DFT results

We ran SevenNet-l3i5 (machine-learned potential) on ZrTiAs₂ (space group P6₃mc, No. 186) and found that its GH is 47.78 GPa, its Hill-averaged Young's modulus is 125.0 GPa, its elastic stiffness coefficient c11 is 148.8 GPa, its elastic stiffness coefficient c12 is 73.57 GPa, its elastic stiffness coefficient c13 is 96.55 GPa and its elastic stiffness coefficient c33 is 154.6 GPa.